Nb5WMo4 (P4/mmm)
functional: r2SCAN
formation energy: -0.1 eV/atom

monoclinic PbTi₃O₇ (001)/tetragonal HfSiO₄ (100) heterojunction
functional: r²SCAN+rVV10 with HSE06 band edges
valence band discontinuity ΔE_v (positive if higher in PbTi₃O₇): 1.39 eV
conduction band discontinuity ΔE_c (positive if higher in PbTi₃O₇): -2.61 eV

Sc₂HfInC (P4/mmm, tetragonal)
functional: r2SCAN
Sc 3d projected DOS at the Fermi level (states/eV per Sc atom): 0.52
Hf 5d projected DOS at the Fermi level (states/eV per Hf atom): 0.75
In 5s projected DOS at the Fermi level (states/eV per In atom): 0.002
In 5p projected DOS at the Fermi level (states/eV per In atom): 0.016
C 2p projected DOS at the Fermi level (states/eV per C atom): 0.051

Cs₂NbSe₂S (C2/m, monoclinic)
functional: r²SCAN+rVV10
energy offset between the first and second valence bands: 1.27 eV

CrNi₆Zn (P4/mmm, tetragonal)
functional: r2SCAN
unscreened Drude plasma energy: 3.45 eV
smallest principal value of unscreened ħω_p: 2.67 eV
lowest volume plasmon energy E_p: 11.65 eV
negative of the ratio of the real to the imaginary part of the permittivity at 633 nm: 0.57
percentage of solar radiation absorbed by an opaque slab: 31 %
daylight transmittance of a 10 nm film: 15 %

K₃Na₂AuP₂ (P6₃/mmc, hexagonal)
functional: r²SCAN+rVV10
hull distance: 18 meV per atom
cohesive energy (E_coh): 2.49 eV/atom
crystal density: 3.10 g/cm³
SOC-corrected formation energy: -0.493 eV/atom

Hf5TaVC3 (P3m1)
functional: PBEsol
D(E) averaged from about 0.2 eV below to about 0.2 eV above E_F: 0.593 states/eV per atom
DOS spin polarization near E_F: 0.06 %
highest spin moment of any atom: 0.932 μB

rhombohedral PtCoO₂ (0001)/hexagonal SrAgP (0001) stack
functional: r²SCAN+rVV10 with HSE06 band edges
remark: this method failed a lab check: a barrier's change between two metals on one substrate
Φ_Bn: 1.09 eV
Φ_Bp: -0.15 eV

CaY₂Mg (P4mm, tetragonal)
functional: r2SCAN
ε_2^inter(3 eV): 6.5
ε_2^inter(5 eV): 3.1

BaSiN₂ (Cmce, orthorhombic), silicon-site vacancy, in the growth environment that most promotes this defect
functional: r²SCAN with HSE06 band edges
ΔH_f (E_F = E_VBM + E_g/2): 4.87 eV

Ga₅AlN₆ (Cmmm, orthorhombic)
functional: mTASK
CBM effective mass: 0.24 m0

Ba₃YAl₈ (R3m, rhombohedral)
functional: r2SCAN
number of electrons in occupied 5p states per Ba atom: 5.9
occupied Ba 5p band centre relative to E_F: -13.49 eV
number of electrons in occupied 4d states per Y atom: 2.1
occupied Y 4d band centre relative to E_F: -1.80 eV
number of electrons in occupied 3p states per Al atom: 2.4
occupied Al 3p band centre relative to E_F: -2.54 eV

KNdS₂ (R3̄m, rhombohedral), calculated at 300 K
functional: r²SCAN+rVV10
phononic part of the thermal conductivity for heat flow along the crystallographic a axis: 5.4 W/(m·K)
lattice thermal conductivity along the b axis: 5.4 W/(m·K)
lattice thermal conductivity along the c axis: 2.6 W/(m·K)

(112̄2)-oriented Ti₂Be₃Ga surface (P6₃/mmc, hexagonal)
functional: r2SCAN
work function φ: 4.1 eV

BaAuGa (P213), holes
functional: r²SCAN + spin-orbit coupling
remark: The undoped crystal's own electrons and holes change the coefficient by 10 μV/K or more up to 10²¹ per cm³ at 300 K, up to 10²¹ at 600 K and up to 10²¹ at 900 K, and the second set's often at heavier doping and lower temperature too. Those values hang on the overlap, and on giving electrons and holes the same relaxation time. r2SCAN can close a real gap. HSE06 gives these bands no gap
S at carrier concentration 1e+18 cm⁻³ and T = 900 K: 33 μV K⁻¹
S at carrier concentration 1e+19 cm⁻³ and T = 900 K: 33 μV K⁻¹
S at carrier concentration 1e+20 cm⁻³ and T = 900 K: 34 μV K⁻¹
S at carrier concentration 1e+21 cm⁻³ and T = 900 K: 43 μV K⁻¹

orthorhombic Mo₂NiB₂
functional: r2SCAN
maximum ρλ over the transport axes: 18.5 ×10⁻¹⁶ Ω m²

NbF₄ (I4/mmm, tetragonal), +1% strain applied along the [100] axis
functional: r²SCAN+rVV10+SOC
average volume per atom: 13 Å3/atom

corundum-type Mg₄Ta₂O₉, tantalum antisite on the magnesium site, Wyckoff 4d, x = 1/3, y = 2/3, z = 0.31
functional: DD-RSH-CAM
E(3+/2+) - E_VBM: 5.16 eV
E_CBM - E(3+/2+): 2.71 eV
E(2+/+) - E_VBM: 5.42 eV
E_CBM - E(2+/+): 2.45 eV
E(+/0) - E_VBM: 6.09 eV
E_CBM - E(+/0): 1.78 eV

Rh₃B (Cmcm, orthorhombic)
functional: r2SCAN
saturation magnetisation μ_0M_s: 0.30 T
spin polarisation at the Fermi level: 4 %

nickel-molybdenum-tungsten amorphous alloy (50 at.% Ni, 32 at.% Mo and 18 at.% W)
functional: r2SCAN
remark: a learned potential made the glass; some cells are partly ordered; not converged
Seebeck coefficient S at 300 K: 2.0 μV K⁻¹

MgB₂C₂ (Cmce, orthorhombic), hole-type charge carriers
functional: r²SCAN + spin-orbit coupling
remark: The undoped crystal's own electrons and holes change the coefficient by 10 μV/K or more up to 10¹⁸ per cm³ at 900 K, and the second set's often at heavier doping and lower temperature too. Those values hang on the gap, and on giving electrons and holes the same relaxation time. r2SCAN usually makes a gap too narrow. HSE06 gives these bands a gap of 1.85 eV
maximum S²σ/τ at 300 K for abs(S) ≥ 100 μV/K: 22 ×10¹⁰ W/(m K² s)

CaLa₅Al₃ (P6₃/mcm, hexagonal)
functional: r2SCAN
plasma energy: 2.16 eV
RMS Fermi velocity: 2.38 ×10⁵ m/s
ρλ: 26.7 ×10⁻¹⁶ Ω m²
lowest plasma frequency ω_p: 1.74 eV
largest principal plasma frequency: 2.81 eV
resistivity scaling figure of merit ρλ for the best axis: 15.1 ×10⁻¹⁶ Ω m²

Pd₂InS₃ (P3̄m1, trigonal)
functional: r2SCAN
L* value: 72
redness (a*): 1
CIE b*: -6
metric chroma C*_ab: 6

Ti₄C₃N (Pm3̄m, cubic), neutral nitrogen-site vacancy, N-rich chemical potentials
functional: r2SCAN
E_f (unrelaxed): 3.86 eV
change in net magnetic moment: 0.0 μB